r2SCAN run on Zr2SbS in R3m finished: Zr-4d N(E_F) per eV per Zr atom = 0.93, Sb-5s N(E_F) per eV per Sb atom = 0.026, Sb-5p N(E_F) per eV per Sb atom = 0.17, S-3p N(E_F) per eV per S atom = 0.090
r2SCAN run on Ba2CaZn3F12 in R-3m finished: Bader volume averaged over Ba sites = 25.5 Å3, Bader volume averaged over Ca sites = 12.5 Å3, Bader volume averaged over Zn sites = 8.5 Å3, Bader volume averaged over F sites = 14.0 Å3
r2SCAN run on MgTi2MnIr2Al2 in P-4m2 finished: net magnetic moment μ = 0.00 μB per atom
r2SCAN with HSE06 band edges run on Li5AlO4 in Pbca, Ho_Li center, site 8c at 0.17 0.62 0.61, in the growth that favours it most (remark: further charges may be stable) finished: energy of formation for net charge +2 with the electron chemical potential at the VBM = -6.00 eV, energy of formation for net charge +1 with the electron chemical potential at the VBM = -0.97 eV, energy of formation for net charge 0 with the electron chemical potential at the VBM = 4.79 eV